Computed values

| Formula | Symmetry | Functional | Result |
|---|---|---|---|
| Na2BaCoV2O8 | P-3, #147 | r2SCAN+U | Na-projected ⟨ωph⟩ 176 1/cm; Ba-projected ⟨ωph⟩ 87 1/cm; Co-projected ⟨ωph⟩ 205 1/cm; V-projected ⟨ωph⟩ 428 1/cm; O-projected ⟨ωph⟩ 412 1/cm |
| SrCaTi2N4 | P4mm | r2SCAN | Sr-projected ⟨ωph⟩ 141 1/cm; Ca-projected ⟨ωph⟩ 164 1/cm; Ti-projected ⟨ωph⟩ 349 1/cm; N-projected ⟨ωph⟩ 464 1/cm |
| ferroelectric KDP | - | r2SCAN | K-projected ⟨ωph⟩ 122 1/cm; H-projected ⟨ωph⟩ 1550 1/cm; P-projected ⟨ωph⟩ 623 1/cm; O-projected ⟨ωph⟩ 498 1/cm |
| NaLiS | P4/nmm | r2SCAN | Na-projected ⟨ωph⟩ 153 1/cm; Li-projected ⟨ωph⟩ 369 1/cm; S-projected ⟨ωph⟩ 199 1/cm |
| BaMgMnTe3 | Cmcm | r2SCAN+rVV10 | Ba-projected ⟨ωph⟩ 75 1/cm; Mg-projected ⟨ωph⟩ 161 1/cm; Mn-projected ⟨ωph⟩ 160 1/cm; Te-projected ⟨ωph⟩ 92 1/cm |
| tetragonal CsPb2Cl5 | I4/mcm | r2SCAN+rVV10 | Cs-projected ⟨ωph⟩ 60 1/cm; Pb-projected ⟨ωph⟩ 60 1/cm; Cl-projected ⟨ωph⟩ 139 1/cm |
| SrAuScS3 | P2_1/m, #11 | r2SCAN | average phonon wavenumber 181 1/cm; first-moment Debye temperature 348 K; maximum phonon gap 0 1/cm; zero-point energy (ZPE) 33.7 meV per atom; heat capacity per unit mass at constant volume and 298 K 0.326 kJ/(kg K) |
| GaAlP2 | P-4m2, #115 | r2SCAN | Ga-projected ⟨ωph⟩ 177 1/cm; Al-projected ⟨ωph⟩ 316 1/cm; P-projected ⟨ωph⟩ 313 1/cm |
| AgF3 (silver trifluoride) | Pnma, #62 | r2SCAN | Ag-projected ⟨ωph⟩ 207 1/cm; F-projected ⟨ωph⟩ 251 1/cm |
| CrMo2Se2S4 | R3m, #160 | r2SCAN+rVV10 | Cr-projected ⟨ωph⟩ 263 1/cm; Mo-projected ⟨ωph⟩ 241 1/cm; Se-projected ⟨ωph⟩ 167 1/cm; S-projected ⟨ωph⟩ 316 1/cm |
| NpI3 | Cmcm | r2SCAN+rVV10 | Np-projected ⟨ωph⟩ 76 1/cm; I-projected ⟨ωph⟩ 85 1/cm |
| Ca4Ti4O11 | P1, #1 | r2SCAN+U | Ca-projected ⟨ωph⟩ 200 1/cm; Ti-projected ⟨ωph⟩ 300 1/cm; O-projected ⟨ωph⟩ 397 1/cm |
| Lu2O3 (lutetia) | R-3c, #167 | r2SCAN | Lu-projected ⟨ωph⟩ 140 1/cm; O-projected ⟨ωph⟩ 414 1/cm |
| Al3O3(PO4) | R3m, #160 | r2SCAN | Al-projected ⟨ωph⟩ 441 1/cm; P-projected ⟨ωph⟩ 676 1/cm; O-projected ⟨ωph⟩ 541 1/cm |
| BaSn(OH)6 (barium hydroxystannate) | P2_1/c, #14 | r2SCAN | Ba-projected ⟨ωph⟩ 95 1/cm; Sn-projected ⟨ωph⟩ 196 1/cm; O-projected ⟨ωph⟩ 393 1/cm; H-projected ⟨ωph⟩ 1658 1/cm |
| NASICON-type RbTi2(PO4)3 | - | r2SCAN | Rb-projected ⟨ωph⟩ 83 1/cm; Ti-projected ⟨ωph⟩ 324 1/cm; P-projected ⟨ωph⟩ 642 1/cm; O-projected ⟨ωph⟩ 502 1/cm |
| K2NaAlO3 | Cmme, #67 | r2SCAN | K-projected ⟨ωph⟩ 146 1/cm; Na-projected ⟨ωph⟩ 214 1/cm; Al-projected ⟨ωph⟩ 475 1/cm; O-projected ⟨ωph⟩ 393 1/cm |
| MgPd2PtO6 | Cmmm, #65 | r2SCAN | average phonon wavenumber 394 1/cm; first-moment Debye temperature 756 K; maximum phonon gap 0 1/cm; zero-point energy (ZPE) 73.3 meV per atom; heat capacity per unit mass at constant volume and 298 K 0.344 kJ/(kg K) |
| Tl2TcF6 | P-3m1, #164 | r2SCAN | Tl-projected ⟨ωph⟩ 43 1/cm; Tc-projected ⟨ωph⟩ 258 1/cm; F-projected ⟨ωph⟩ 270 1/cm |
| CaBO2(OH) | P21/c | r2SCAN | Ca-projected ⟨ωph⟩ 222 1/cm; H-projected ⟨ωph⟩ 1685 1/cm; B-projected ⟨ωph⟩ 902 1/cm; O-projected ⟨ωph⟩ 481 1/cm |
| Ag4HfTe4 | I-42m, #121 | r2SCAN+rVV10 | Ag-projected ⟨ωph⟩ 84 1/cm; Hf-projected ⟨ωph⟩ 123 1/cm; Te-projected ⟨ωph⟩ 113 1/cm |
| MoSi2-type OsAl2 | - | r2SCAN | Os-projected ⟨ωph⟩ 153 1/cm; Al-projected ⟨ωph⟩ 331 1/cm |
| gamma-C2S | Pnma, #62 | r2SCAN | Ca-projected ⟨ωph⟩ 230 1/cm; Si-projected ⟨ωph⟩ 581 1/cm; O-projected ⟨ωph⟩ 466 1/cm |
| LaPtO3 | Pbcm | r2SCAN | La-projected ⟨ωph⟩ 119 1/cm; Pt-projected ⟨ωph⟩ 153 1/cm; O-projected ⟨ωph⟩ 403 1/cm |
| HgIBr (mercury(II) bromide iodide) | Cmc2_1, #36 | r2SCAN+rVV10 | Hg-projected ⟨ωph⟩ 62 1/cm; I-projected ⟨ωph⟩ 80 1/cm; Br-projected ⟨ωph⟩ 94 1/cm |
| K2Mg2Si2O7 | P-31m | r2SCAN | K-projected ⟨ωph⟩ 173 1/cm; Mg-projected ⟨ωph⟩ 313 1/cm; Si-projected ⟨ωph⟩ 581 1/cm; O-projected ⟨ωph⟩ 486 1/cm |
| BaMnSe2 | P2_1/c, #14 | r2SCAN+rVV10 | Ba-projected ⟨ωph⟩ 87 1/cm; Mn-projected ⟨ωph⟩ 160 1/cm; Se-projected ⟨ωph⟩ 126 1/cm |
| BaTm2Se4 | Pnma, #62 | r2SCAN+rVV10 | Ba-projected ⟨ωph⟩ 91 1/cm; Tm-projected ⟨ωph⟩ 102 1/cm; Se-projected ⟨ωph⟩ 139 1/cm |
| Ga2Al2As2O9 | Pbam | r2SCAN | Ga-projected ⟨ωph⟩ 254 1/cm; Al-projected ⟨ωph⟩ 428 1/cm; As-projected ⟨ωph⟩ 243 1/cm; O-projected ⟨ωph⟩ 487 1/cm |
| Al(OH)2Cl·2H2O | C2/c, #15 | r2SCAN+rVV10 | Al-projected ⟨ωph⟩ 431 1/cm; O-projected ⟨ωph⟩ 471 1/cm; H-projected ⟨ωph⟩ 1647 1/cm; Cl-projected ⟨ωph⟩ 125 1/cm |
| Cd2Si2AsP3 | C2, #5 | r2SCAN | Cd-projected ⟨ωph⟩ 100 1/cm; Si-projected ⟨ωph⟩ 345 1/cm; As-projected ⟨ωph⟩ 181 1/cm; P-projected ⟨ωph⟩ 300 1/cm |
| ScAuGe | P6_3mc, #186 | r2SCAN | Sc-projected ⟨ωph⟩ 188 1/cm; Au-projected ⟨ωph⟩ 85 1/cm; Ge-projected ⟨ωph⟩ 172 1/cm |